SnHgSeTe (Pmc2<sub>1</sub>) by r2SCAN+rVV10 -> near-Fermi-level density of states (DOS, window half-width ≈ 0.2 eV) 0.236 states/eV per atom, Voigt–Reuss–Hill shear modulus 15.45 GPa, aggregate Young's modulus Y (VRH) 39.98 GPa, Poisson's ratio (Voigt–Reuss–Hill average) 0.294
ReCoGe (P-62m) by MS-PBEl -> near-Fermi-level density of states (DOS, window half-width ≈ 0.2 eV) 0.429 states/eV per atom, spin polarisation near the Fermi level -3.45 %, maximum local spin moment 0.904 μ_B
RuPtNi<sub>2</sub>Al<sub>2</sub>, (110)-oriented slab, about 8 Å thick, with Ag for the outermost Al by PBEsol -> near-Fermi-level density of states (DOS, window half-width ≈ 0.2 eV) 1.029 states/eV per atom, spin polarisation near the Fermi level -3.27 %, maximum local spin moment 0.379 μ_B
Mg<sub>3</sub>Ir<sub>2</sub>Cu (100) surface (Cmmm), 8.6 Å film by PBEsol -> near-Fermi-level density of states (DOS, window half-width ≈ 0.2 eV) 0.452 states/eV per atom
Li<sub>3</sub>Sn (Fm-3m) by LDA -> near-Fermi-level density of states (DOS, window half-width ≈ 0.2 eV) 0.310 states/eV per atom, mean Fermi speed 8.384 10⁵ m/s
IrNi4 (I4/m), (100) surface, 8.4 Å film by PBEsol -> near-Fermi-level density of states (DOS, window half-width ≈ 0.2 eV) 1.681 states/eV per atom, spin polarisation near the Fermi level -24.46 %, maximum local spin moment 0.708 μ_B
Mg<sub>2</sub>Y<sub>3</sub>Ga (P-3m1) by r2SCAN+rVV10 -> near-Fermi-level density of states (DOS, window half-width ≈ 0.2 eV) 0.838 states/eV per atom
MgCrCo<sub>2</sub>B<sub>4</sub> (Pmmm) by HISS -> near-Fermi-level density of states (DOS, window half-width ≈ 0.2 eV) 0.238 states/eV per atom
LaAuSTe (R-3m) by LDA -> near-Fermi-level density of states (DOS, window half-width ≈ 0.2 eV) 0.029 states/eV per atom
fluorite-type PtSn<sub>2</sub> by rSCAN -> near-Fermi-level density of states (DOS, window half-width ≈ 0.2 eV) 0.318 states/eV per atom, mean Fermi speed 9.358 10⁵ m/s
MgScIr<sub>2</sub>Ga<sub>2</sub>, (11-20)-oriented slab, about 9 Å thick, with In for the outermost Ga by vdW-DF-cx (remark: doubtful) -> near-Fermi-level density of states (DOS, window half-width ≈ 0.2 eV) 0.383 states/eV per atom
ZrTa5 (Cmmm) by HSE06 -> near-Fermi-level density of states (DOS, window half-width ≈ 0.2 eV) 1.159 states/eV per atom
GaAlAsN (Pmc2<sub>1</sub>) by TPSS -> near-Fermi-level density of states (DOS, window half-width ≈ 0.2 eV) 0.019 states/eV per atom
HfSTe (R-3m) by rev-vdW-DF2 -> near-Fermi-level density of states (DOS, window half-width ≈ 0.2 eV) 0.217 states/eV per atom
Ni<sub>2</sub>Al<sub>3</sub> (P-3m1), on the lattice of Rh2Al3 by HSE06 -> near-Fermi-level density of states (DOS, window half-width ≈ 0.2 eV) 0.223 states/eV per atom, Voigt–Reuss–Hill shear modulus 72.11 GPa, aggregate Young's modulus Y (VRH) 167.4 GPa, C11 176.3 GPa, C12 42.09 GPa, C13 29.53 GPa [experiment: unstrained Ni2Al3 (P-3m1): Young's modulus 224 GPa]
Ta<sub>6</sub>RuCo (Pm-3) by optPBE-vdW -> near-Fermi-level density of states (DOS, window half-width ≈ 0.2 eV) 0.717 states/eV per atom